Calculated properties

With r2SCAN meta-GGA, we obtain for YScCr₂B₈ [Pmc2₁, orthorhombic] a Fermi-level spin polarization of -1 %.

Calculations on Co₃Ga₅ [P4̄n2, tetragonal] with r2SCAN meta-GGA yield a Fermi-level spin polarization of 5 %.